DFT results

r2SCAN gives a (010)-oriented film of Ba3In2Bi4 (≈7-Å-thick layer with the outermost In substituted by Al, indices in the ordered crystal's lattice basis) an electron affinity χ of 2.88 eV.